Computed values

Cs2SnCl5I [I4mm] by r²SCAN -> direction-averaged hole mass m_h (harmonic mean) 1.171 m₀
(100)-oriented Ir5Ru surface [Cmmm, orthorhombic], 3.8 Å thick by MACE-MPA-0 (machine-learned potential) -> E_surf 2.8 J m⁻²
chalcopyrite silver aluminum sulfide, (001) biaxial strain, ε = +1.2% by PET-OMAD-S (machine-learned potential) -> lowest Γ-point phonon frequency excluding acoustic modes (imaginary reported as negative) 35.26 cm^-1, orientation-averaged phonon thermal conductivity at 300 K 1.174 W/m·K, κ_ph(300 K) perpendicular to the c axis 1.196 W/m·K, c-axis κ_lat at 300 K 1.130 W/m·K, directionally averaged lattice thermal conductivity at 300 K without isotope scattering 1.178 W/m·K
LiNbO3-type magnesium titanate [R3c, rhombohedral], O vacancy defect by DD-RSH-CAM (remark: further charges may be stable) -> (+1/+2) level relative to the valence band maximum 4.48 eV, (+1/+2) level's depth below the conduction band minimum 1.97 eV, (0/+1) level relative to the valence band maximum 5.11 eV, (0/+1) level's depth below the conduction band minimum 1.35 eV
SrAgO2 [P4/mmm] by r²SCAN -> E_f -1.7 eV/atom
AgLaSn [P63mc, hexagonal] by r²SCAN -> L* 77, a* 4, CIELAB b* (+ yellow, − blue) -1, C* 4
Mo2TaTi2 [R-3m, rhombohedral] by r2SCAN+rVV10 (remark: the magnetic order is undecided) -> largest atom-resolved magnetic moment 0.09 μB, magnetisation μ_0M 0.03 T, magnitude of the spin polarization at the Fermi level 3 %, E(lowest non-FM order) − E(FM) 0.0 meV per magnetic atom
GeSiTi [C2/c, monoclinic] by isotropic Eliashberg theory in r2SCAN -> superconducting transition temperature from isotropic Eliashberg theory 0.0 K
C6H10S [C2/c, monoclinic] by r2SCAN+rVV10 shifted to the HSE06 gap -> n_∞ 1.72, electronic part of the relative permittivity (ε_el) 2.95, optical constant n at 589 nm 1.75, long-wavelength birefringence 0.250, 589 nm birefringence 0.283, V_d 30
CdCsP [P-6m2, hexagonal] by RPA@r2SCAN -> E_f -0.4 eV/atom
Li2O3Ta [C2/m, monoclinic] by r2SCAN with spin–orbit coupling (remark: The undoped crystal's own electrons and holes change the coefficient by 10 μV/K or more up to 10¹⁸ per cm³ at 600 K and up to 10¹⁹ at 900 K, and the second set's often at heavier doping and lower temperature too. Those values hang on the gap, and on giving electrons and holes the same relaxation time. r2SCAN usually makes a gap too narrow. HSE06 gives these bands a gap of 1.46 eV) -> intrinsic conductivity normalised by the scattering time τ along the axis of highest σ at 600 K 0.017 ×10¹⁸ per Ω m s, intrinsic conductivity normalised by the scattering time τ along the axis of highest σ at 900 K 0.26 ×10¹⁸ per Ω m s, intrinsic conductivity per relaxation time σ/τ at 600 K along the second most conductive axis 0.012 ×10¹⁸ per Ω m s, intrinsic conductivity per relaxation time σ/τ at 900 K along the second most conductive axis 0.18 ×10¹⁸ per Ω m s, undoped electrical conductivity over relaxation time along the third principal axis at 600 K 0.0099 ×10¹⁸ per Ω m s, undoped electrical conductivity over relaxation time along the third principal axis at 900 K 0.15 ×10¹⁸ per Ω m s
Cs2Li4Br5Cl [I-42m], at 0.5 GPa by GGA-PBEsol (remark: without LO-TO splitting) -> ω_max(Γ) 389 cm^-1